Task: estimate the PET-OMat-S (machine-learned potential) result for GaInAsSb in #160.
Answer: cell volume (hexagonal axes) 362.1 Å³ and number of formula units Z 3

Q: What does DFT-HSE06 give for BaPb4TeS4 in Imm2?
A: The unit cell volume is 588.0 Å³, the number of atoms in the cell is 20 and the volume per atom is 29.40 Å³.

Q: What does PBE+D3(BJ) give for Sn$_3$HfS$_8$ in #8?
A: The unit-cell volume (Z = 2) is 540.1 Å³.

Q: What does r2SCAN+rVV10 give for Sn$_2$BaAs$_2$ in #166?
A: The volume of the conventional unit cell (hexagonal axes) is 438.2 Å³ and the number of formula units Z is 3.

Task: estimate the DFT-PBE result for Ni$_2$LuB$_2$C in #139.
Answer: unit cell volume 127.1 Å³, number of formula units Z 2 and volume per atom 10.59 Å³

Q: What does SevenNet-0 (machine-learned potential) give for MoGeO$_4$ in #65 (remark: doubtful: it relaxed to a cell whose proportions differ from the given one's by over 8%)?
A: The cell volume is 131.3 Å³ and the number of atoms in the cell is 12.

Task: estimate the DFT-r2SCAN result for Zn$_3$Cd$_2$Te$_5$ in #119.
Answer: volume of the unit cell 622.5 Å³, number of formula units Z 2 and volume per atom 31.13 Å³

Q: What does DFT-PBEsol give for Pb$_2$ZrBa$_3$O$_9$ in #164?
A: The cell volume V (Z = 1) is 228.8 Å³.

Q: What does PET-MAD-S 1.6+D3(BJ) (machine-learned potential) give for Zn$_2$CdMg$_3$Se$_6$ in #156?
A: The unit cell volume (Z = 1) is 301.2 Å³.

Task: estimate the DFT-r2SCAN result for In$_3$CuRh$_2$Mg$_3$ in #189.
Answer: cell volume V 157.0 Å³, number of formula units Z 1 and volume per atom 17.44 Å³

Task: estimate the r2SCAN+U+rVV10 result for Mn(HCO$_3$)$_2$ in #14.
Answer: volume of the conventional unit cell 211.9 Å³ and number of atoms in the cell 22

Task: estimate the PET-OMat-S (machine-learned potential) result for clinosafflorite (CoAs$_2$).
Answer: volume of the conventional unit cell (Z = 4) 188.0 Å³

Q: What does r2SCAN+U+rVV10 give for Mo$_2$NCl$_8$ in #13?
A: The unit cell volume is 1095 Å³, the number of formula units Z is 4 and the volume per atom is 24.88 Å³.

Q: What does r2SCAN+rVV10 give for InHg$_2$SbTe$_2$ in #156?
A: The conventional cell volume is 211.0 Å³, the number of atoms in the cell is 6 and the volume per atom is 35.16 Å³.

Q: What does DFT-r2SCAN give for AlHF$_4$ in #12?
A: The cell volume V is 129.8 Å³ and the number of formula units Z is 2.

Task: estimate the PET-OMAD-S (machine-learned potential) result for LiSbSe$_2$ in #8.
Answer: unit cell volume 184.3 Å³ and number of formula units Z 2